Computed values

Calculations on orthorhombic Ca$_3$SiO(100) with a cubic Mo$_3$Si(110) overlayer with r2SCAN+rVV10 yield a minimum distance across the interface d$_{min}$ of 2.61 Å and an interface dipole of 2.13 eV.
With HSE06 + spin-orbit coupling, we obtain for Li$_7$Ge$_2$ (No. 65) a S$_c$ (undoped, 300 K) of 0 uV/K, a S$_c$ (undoped, 600 K) of 0 uV/K and a S$_c$ (undoped, 900 K) of 1 uV/K.
Calculations on ZnAuCu$_2$Y$_4$ (No. 166) with r²SCAN yield a L* value of 70, a CIELAB a* of 2, a color parameter b* of 7 and a metric chroma C*$_{ab}$ of 7.
With GGA-PBEsol, we obtain for Au$_2$AgTeSe$_3$Br (No. 8) a volume per atom of 26.1 Å³ per atom.
Calculations on a self-trapped hole in NbCu$_2$KSe$_4$ (No. 40) with r2SCAN+rVV10 (remark: no self-trapped carrier was found) yield a self-trapping energy E$_{ST}$ of 0.00 eV.
With r2SCAN+rVV10, we obtain for a stack of two GaS monolayers (remark: this method failed a lab check: work of separation) a work of adhesion (W$_{ad}$) of 0.240 J/m^2.
Calculations on Cd2SeS (I-42d) with HSE yield a calculated bandgap energy of 1.76 eV.
Calculations on HgAc$_2$S$_4$ (No. 12) with r2SCAN+rVV10 yield a volume per atom of 31.0 Å³ per atom.
Calculations on FeNi2Cu (P4/mmm) with r²SCAN yield a V$_{zz}$(Cu) of 0.03 ×10²¹ V/m².
Calculations on Mo$_3$Ni$_2$N$_6$ (No. 193) with r²SCAN yield a theoretical density of 7.43 g/cc, a formation energy with respect to competing phases of 87 meV/atom, a crystal binding energy relative to isolated atoms of 5.27 eV per atom and a DOS(E$_F$) of 0.14 per eV per atom.
With r²SCAN, we obtain for Pt$_4$B (No. 166) a formation enthalpy of -0.17 eV per atom.
With HSE, we obtain for an O$_\text{N}$ center in BeCN$_2$ (No. 119) a transition level (−/+) above E$_v$ of 2.21 eV, a transition level (−/+) below E$_c$ of 2.80 eV, a double acceptor level (2−/−) above E$_v$ of 4.60 eV, a double acceptor level (2−/−) below E$_c$ of 0.40 eV, a triple acceptor level (3−/2−) above E$_v$ of 4.93 eV and a triple acceptor level (3−/2−) below E$_c$ of 0.08 eV.